Zn2TaN3 [Cmc21] by DFT (PBEsol) => unit cell volume 298.3 Å³, number of formula units Z 4
HgS [R3m] by r2SCAN meta-GGA => unit cell volume (hexagonal axes, 18 atoms) 469.0 Å³, volume per atom 26.06 Å³
cubic indium phosphide [F-43m] by GFN1-xTB (tight binding) => unit cell volume 213.3 Å³, number of formula units Z 4
BeCdSn2P4 [I-4] by r2SCAN+rVV10 => unit cell volume (16 atoms) 357.0 Å³
cuprous ferrite (CuFeO₂) [Pna2₁] by r2SCAN+U => unit cell volume 189.9 Å³, number of atoms in the cell 16, volume per atom 11.87 Å³
CaYNi₂As₂ [P-3m1] by DFT (PBEsol) => unit cell volume (Z = 1) 109.5 Å³
TlAgTeCl₆ [P312] by r2SCAN+rVV10 => unit cell volume 272.6 Å³, number of formula units Z 1
vanadium(III) oxyfluoride (VOF) [Cm] by r2SCAN+rVV10 => unit cell volume 259.0 Å³, number of atoms in the cell 24
barringerite (diiron phosphide) by B3LYP => unit cell volume 116.0 Å³, number of formula units Z 3
ScBiO₃ [Cc] by MACE-MPA-0+D3(BJ) (machine-learned potential) => unit cell volume (40 atoms) 553.4 Å³
ScAlO3 [R3m] by rigid-ion Morse (force field) => unit cell volume (hexagonal axes) 154.4 Å³, number of formula units Z 3
CaAu2Al [P63/mmc] by DFT (PBEsol) => unit cell volume (Z = 2) 160.8 Å³
TmCuGa [Pnma] by r2SCAN meta-GGA => unit cell volume 215.6 Å³, number of atoms in the cell 12
Mg2NbN3 [C2/c] by HSE06 hybrid DFT => unit cell volume (Z = 4) 245.8 Å³
TbCo2Ni3 [Cmmm] by PET-OMat-S (machine-learned potential) => unit cell volume 163.3 Å³, number of formula units Z 2
LiBTeO5 [P21/c] by r2SCAN meta-GGA => unit cell volume (32 atoms) 310.4 Å³
SrAg3Ga [I4mm] by MACE-MPA-0 (machine-learned potential) (remark: doubtful: it relaxed to a cell whose proportions differ from the given one's by over 8%) => unit cell volume (10 atoms) 235.6 Å³
GaTi₃N₄ [R-3m] by r2SCAN meta-GGA => unit cell volume (hexagonal axes, 24 atoms) 228.2 Å³, volume per atom 9.510 Å³
okayamalite (Ca₂SiB₂O₇) by HSE06 hybrid DFT => unit cell volume (24 atoms) 242.6 Å³
W₂MoSe₄S₂ [P3m1] by r2SCAN+D4 => unit cell volume 194.7 Å³, number of formula units Z 1, volume per atom 21.63 Å³
CsAlTe₂ [C2/c] by r2SCAN meta-GGA => unit cell volume (Z = 4) 674.7 Å³
Al2In2SbTe3 [Imm2] by PET-MAD-S 1.6 (machine-learned potential) => unit cell volume 429.1 Å³, number of atoms in the cell 16
ordered Cs₀.₂₅Rb₀.₅K₀.₂₅H [P4/mmm] by DFT-LDA => unit cell volume 198.2 Å³, number of atoms in the cell 8
TaWSi₂C₄ [P3m1] by HISS => unit cell volume (8 atoms) 93.17 Å³, volume per atom 11.65 Å³
BaAg₂SiSe₄ [I-42m] by r2SCAN+rVV10 => unit cell volume (16 atoms) 411.2 Å³
TbTl₉ [Cmmm] by r2SCAN meta-GGA => unit cell volume (20 atoms) 574.8 Å³
rocksalt potassium fluoride by DFT-LDA => unit cell volume (8 atoms) 137.0 Å³
ordered Ta₀.₂₅Nb₀.₇₅N [Imm2] by SevenNet-0 (machine-learned potential) => unit cell volume (16 atoms) 175.3 Å³, volume per atom 10.95 Å³
ReW₂O₉ [P-3m1] by DFT-LDA => unit cell volume (12 atoms) 161.6 Å³, volume per atom 13.47 Å³
L12 PdAu₃ by r2SCAN meta-GGA => unit cell volume (4 atoms) 67.32 Å³, volume per atom 16.83 Å³
ordered inverse spinel magnesium orthostannate [P4₁22] by r2SCAN meta-GGA => unit cell volume 322.0 Å³, number of atoms in the cell 28
Mg₃Nb₂ [R-3m] by DFT-LDA => unit cell volume (hexagonal axes) 282.6 Å³, number of formula units Z 3